Simulation summary

Crystal, Case, Method, Mean distance from the doped site to its 4 nearest neighbours [Å]
chalcopyrite-type ZnSnSb2, "substitutional P on the Zn site (P_{Zn}), 1 in 8", DFT (r2SCAN), 2.621